Computed values

Na₂Ce₂US₆ (C2/m); r²SCAN+rVV10; electron mass (at 2° from a) 3.0 m_e; electron mass (along b) 5.3 m_e; electron mass (at 2° from the normal to the ab plane) 18 m_e
Tl₄ZrS₄ (P1̄); r²SCAN+rVV10; electron mass (at 18° from c) 0.53 m_e; electron mass (at 23° from [1−10]) 0.82 m_e; electron mass (at 31° from the normal to the bc plane) 2.4 m_e
CsAgTcCl₆ (P3̄1c); r²SCAN+rVV10; electron mass (in the ab plane) 7.5 m_e
KSmHP₃O₁₀ (P1̄); r²SCAN; electron mass (at 11° from c) 0.51 m_e; electron mass (at 12° from b) 0.54 m_e; electron mass (at 11° from the normal to the bc plane) 0.61 m_e